formula  space group  case  theory  remark  result
CoHf₂Zr  #123  -  r²SCAN  -  interband ε2 (3 eV) 15; interband ε2 (5 eV) 9.7
BMoNi  #11  -  r²SCAN  -  resistivity times mean free path along worst axis 24.0 ×10⁻¹⁶ Ω m²
cubic perovskite O₃SrTi  -  oxygen interstitial  r2SCAN with HSE06 band edges  further charges may be stable; The perfect crystal gains by a distortion that a defect or a carrier set off in another calculation, so it is probably unstable at 0 K, and these numbers are for the undistorted form  transition level above valence band (0/-2) 2.13 eV; transition level below conduction band (0/-2) 1.21 eV
C₁₂H₁₄Cl₂N₂OS  #2  -  r2SCAN+rVV10  -  elastic constant (C45) 1.7 GPa; elastic constant (C46) 4.1 GPa; elastic constant (C56) 1.4 GPa
double perovskite CoO₆Sr₂Te  -  -  r2SCAN+U  -  shear modulus 57.4 GPa; Young's modulus 151 GPa; Poisson ratio 0.32; density 6.02 g/cm³; hydrostatic bulk modulus 139 GPa; universal anisotropy index 0.51
molybdenite (MoS₂)  #194  phosphorus substituting for sulfur next to chlorine substituting for sulfur  r²SCAN  -  lowest energy found relative to the nearest pair (charge 0, 4.44 Å apart) 0.00 eV; lowest energy found relative to the nearest pair (charge 0, 4.77 Å apart) 0.28 eV
Li₂MgO₄Ru  #10  -  HSE06  -  calculated band gap 2.09 eV
C14 Laves phase Cu₃Mg₂Si  -  (101̄1) surface plane, MgCu termination above Si  r²SCAN  -  work function 4.41 eV
In₃N₃Ti₄Zr₂  #15  -  r²SCAN  -  resistivity times mean free path along worst axis 26.2 ×10⁻¹⁶ Ω m²
FrCuS3  C2/c  -  r2SCAN+rVV10  -  volume 25.1 Å³/atom
AsInTe₃  #8  (311̄) surface plane  r²SCAN  -  surface energy 0.15 J/m2
Zn8TeSe7  F-43m  -  HSE06  -  electronic permittivity 6.24; refractive index 2.50; birefringence 0.000; reflectance below the gap 0.183; electronic polarisability 57.0 Å³ per formula unit